Within r2SCAN+rVV10, ordered Zr0.5Hf0.5SeTe (No. 10) is found to have a unit cell volume of 170.5 Å³, a number of atoms in the cell of 6 and a volume per atom of 28.41 Å³.
Within LDA, nine-layer rhombohedral RuBaO3 is found to have a unit-cell volume (hexagonal axes, Z = 9) of 584.5 Å³.
AgGa2Ge (P4/mmm) was studied in PBEsol, where its volume of the conventional unit cell (4 atoms) equals 70.54 Å³ and its volume per atom equals 17.63 Å³.
Within WC, AsTe2I (No. 51) is found to have a cell volume of 252.2 Å³ and a number of formula units Z of 2.
NiPt2Sc (No. 65) was studied in HSE06, where its cell volume equals 120.3 Å³ and its number of atoms in the cell equals 8.
Rb3NbS4 (I-42m) was studied in PBE, where its cell volume equals 660.2 Å³ and its number of atoms in the cell equals 16.
Within PBEsol, PbSi7C8 (No. 156) is found to have a unit cell volume (Z = 1) of 179.1 Å³.
RhAcPO (No. 129) was studied in r2SCAN, where its unit-cell volume equals 149.8 Å³, its number of atoms in the cell equals 8 and its volume per atom equals 18.72 Å³.
Within r2SCAN+rVV10, P2TeSe2 (No. 12) is found to have a unit cell volume (Z = 4) of 493.2 Å³.
Within r2SCAN, Be2LaSi2 (No. 139) is found to have a cell volume V of 161.0 Å³ and a number of formula units Z of 2.
AuAl4Si (P4/mmm) was studied in PET-OMat-S (machine-learned potential), where its unit cell volume (6 atoms) equals 109.1 Å³.
Within r2SCAN, HfRu2Si (No. 225) is found to have a unit cell volume (Z = 4) of 232.2 Å³.
AuAg5 (No. 189) was studied in r2SCAN, where its unit cell volume equals 104.1 Å³ and its number of formula units Z equals 1.
Within r2SCAN+SOC, ScYGe (No. 129) is found to have a cell volume of 139.1 Å³ and a number of formula units Z of 2.
CuFeNdGe2 (No. 119) was studied in r2SCAN, where its conventional cell volume (10 atoms) equals 176.0 Å³.
Sn3Zn2CdN6 (No. 157) was studied in r2SCAN+rVV10, where its volume of the unit cell equals 151.4 Å³ and its number of atoms in the cell equals 12.